Simulation summary

r²SCAN gives Pt3Rh2CuAl6 (space group Cmmm) a calculated band-gap energy of 0.00 eV.
optB88-vdW gives C6H10O3 (space group P32) a calculated band-gap energy of 4.38 eV.
PBE0 gives the (Ta(Sn)–Al(Sn)) defect complex in rutile SnO2 (space group P4_2/mnm) an E(+/0) - E_VBM of 0.77 eV.
HSEsol gives a neutral Ga-on-Zn antisite (site 2 of 2) in MgIr4Zn2Ga (space group P4/mmm) (32-atom cell) a D(E) averaged from about 0.4 eV below to about 0.4 eV above E_F of 0.259 states/eV per atom.
PBEsol gives ZnTiTeO6 (space group P312) (remark: doubtful) a m_h* (harmonic average over directions) of 2.630 mₑ.
r²SCAN gives LaBiO2Se (space group P2_1/m) (at 600 K) a phonon frequency below which 50% of the heat is carried of 42 cm⁻¹ and a phonon frequency below which 90% of the heat is carried of 316 cm⁻¹.
HSE06 gives N(S) in CdS (space group P6_3mc) (site 2b at 1/3 2/3 0.44) an E(3+/2+) - E_VBM of 0.19 eV, an E_CBM - E(3+/2+) of 2.00 eV, an E(0/−) - E_VBM of 0.63 eV and an E_CBM - E(0/−) of 1.55 eV.
r²SCAN gives SrInAsO (space group P6_3mc) (at 300 K) an ω at 50% κ_ph accumulation (100 nm grains) of 65 cm⁻¹ and an ω at 90% κ_ph accumulation (100 nm grains) of 135 cm⁻¹.